Calculated properties

When RbSnBr2F (No. 11) is calculated with r²SCAN+rVV10, the heat of formation is -1.8 eV/atom. When tetragonal WO3 (No. 130) is calculated with r²SCAN, the heat of formation is -2.3 eV/atom. Experimentally, WO3 (P21/c) has a formation enthalpy of -847.9 kJ/mol (298 K). When cesium potassium sodium antimonide (CsKNaSb) (No. 164) is calculated with PBEsol, the heat of formation is -0.4 eV/atom. When SnGe8Si3 (No. 156) is calculated with HSE06 (remark: doubtful: it includes the strain energy of another functional's geometry), the heat of formation is 0.1 eV/atom.